{"compound": "Mn2PtTe3I2", "space_group": "P6_3/mmc, No. 194", "method": "r2SCAN+rVV10", "volume of the unit cell [Å³]": 459.7, "number of formula units Z": 2, "volume per atom [Å³]": 28.73}
{"compound": "Na11Mn2I4Cl11", "space_group": "I-4m2, No. 119", "method": "r2SCAN+U+rVV10", "volume of the unit cell (56 atoms) [Å³]": 1435}